At the r2SCAN+rVV10 level, Al4GeSb2Te (No. 121) shows a ΔEf of -0.24 eV atom⁻¹.
According to r2SCAN meta-GGA, CaLaMgZn (No. 99) has a logarithmic volume derivative of the magnetic moment of 1.68 and a bulk modulus (K) of 33.5 GPa.
According to HSE06 + SOC, valence-band holes in sodalite-type tetracalcium trialuminate (remark: The holes are so heavy that they may hop rather than move in bands, which the calculation assumes) has a Seebeck coefficient (1e+18 cm⁻³ doping, 300 K) of 826 μV/K, a Seebeck coefficient (1e+19 cm⁻³ doping, 300 K) of 628 μV/K, a Seebeck coefficient (1e+20 cm⁻³ doping, 300 K) of 430 μV/K and a Seebeck coefficient (1e+21 cm⁻³ doping, 300 K) of 229 μV/K.
At the HSE06 hybrid DFT level, the complex formed by a substitutional beryllium impurity at the aluminum site and a substitutional beryllium impurity at the aluminum site in wurtzite aluminum nitride (remark: the host may rearrange around Be_Al–Be_Al(+1); shallow levels aren't counted) shows a highest thermodynamically stable charge state of 1 e.
According to PET-OMat-S (machine-learned potential), NaAgMgSiTe4 (I-4) has a Hill shear modulus of 7.71 GPa, a polycrystalline Young's modulus (Hill) of 21.26 GPa, a C11 of 43.33 GPa, a C12 of 27.23 GPa, a C13 of 26.43 GPa and a C33 of 28.36 GPa.
At the r2SCAN+rVV10 level, RbNpSn2Br8 (No. 10) shows a volume of 36.7 Å³ per atom.
According to r2SCAN+rVV10, MnVTe4 (No. 10) has a single-crystal elastic constant C44 of 9.1 GPa, a single-crystal elastic constant C55 of 8.9 GPa, a single-crystal elastic constant C66 of 25.9 GPa, a single-crystal elastic constant C15 of -1.3 GPa, a single-crystal elastic constant C25 of -0.8 GPa and a single-crystal elastic constant C35 of 0.5 GPa.
According to r2SCAN meta-GGA, FeRh5In4 (No. 123) has a calculated VBM–CBM gap of 0.00 eV.
At the DFT (PBEsol) level, Ti4TaRu (No. 12) shows a K0 of 161 GPa.
At the PBEsol + SOC level, bcc tantalum shows a room-temperature resistivity of 13.0 μΩ·cm. Measurements on Ta (Im-3m) find a resistivity of 13 μΩ cm (293 K).
At the r2SCAN+U+rVV10 level, CaNi(CO3)2 (R-3) shows a calculated smallest valence-to-conduction band separation at the same k-point of 4.47 eV.
According to r2SCAN+rVV10 with HSE06 band edges, an interstitial hydrogen atom in Cs2RbGe2Br7 (No. 12) (at the allowed chemical potentials that minimize its formation energy) has a charge-state +1 formation energy (EF at the VB maximum) of 1.27 eV, a charge-state 0 formation energy (EF at the VB maximum) of 1.68 eV and a charge-state -1 formation energy (EF at the VB maximum) of 2.15 eV.
At the r2SCAN meta-GGA level, starovaite (KCu5V3O13) shows a m*_DOS (electrons) of 4.6 m_0, a conduction-band effective DOS at 300 K of 2.4e+20 cm⁻³, a gap to the next-higher conduction band in the same spin channel of 0.02 eV, an effective mass of holes of 33 m_0, a DOS effective mass m*_DOS (holes) of 14 m_0 and an effective density of states for holes at T = 300 K of 1.4e+21 cm⁻³.
At the PET-OMat-S (machine-learned potential) level, SrMg2PtGe (I4mm) shows a K0 of 56 GPa.
According to r2SCAN meta-GGA, ScHf3Zr6 (C2/m) has a mean Bader effective charge QB of Sc of 1.24 e, a mean Bader effective charge QB of Hf of -0.55 e and a mean Bader effective charge QB of Zr of 0.07 e.
According to r2SCAN meta-GGA, Ca2CuP (No. 11) has a mean Bader effective charge QB of Ca of 1.36 e, a mean Bader effective charge QB of Cu of -0.96 e and a mean Bader effective charge QB of P of -1.75 e.
At the r2SCAN meta-GGA level, BaAgBe2Cl8 (No. 148) shows a total magnetic moment per atom of 0.08 μB/atom.
According to HSE06 hybrid DFT, FeSc7Br12 (No. 148) has a maximum absolute local magnetic moment on Fe (atomic-sphere integration) of 1.23 Bohr magnetons and a maximum absolute local magnetic moment on Sc (atomic-sphere integration) of 0.17 Bohr magnetons.
According to DFT (PBEsol), MoGeC2 (No. 156) has a lowest optical-branch frequency at the BZ center (negative for an imaginary mode) of 77.58 cm⁻¹.
At the r2SCAN meta-GGA level, Ba3Ca4Ag4 (No. 71) shows an EFG tensor eigenvalue Vzz for Ca of 0.53 ×10²¹ V/m², a Ca-site field-gradient asymmetry parameter of 0.91, a Ca quadrupolar coupling constant CQ (absolute value) of 0.521 MHz and a highest Ca NQR frequency of 0.102 MHz.
According to r2SCANh, Mg2WO5 (No. 63) has a total magnetic moment per atom of 0.00 μB/atom.
At the HSE06 hybrid DFT level, the (001) facet of CaP4 (No. 14) (outermost layer Ca, subsurface P, from the bulk band edges) shows a surface ionization potential (IP) of 4.16 eV.
According to r2SCAN meta-GGA, TlHgSbBr6 (P312) has a ΔEf of -0.82 eV atom⁻¹.
At the r2SCAN shifted to the HSE06 gap level, triclinic dysprosium disilicate shows an index of refraction at 589 nm for light polarized 34° from the c-axis of 1.78, an index of refraction at 18° to the b-axis for a wavelength of 589 nm of 1.79 and a refractive index n at 38° from [100] (λ = 589 nm) of 1.81.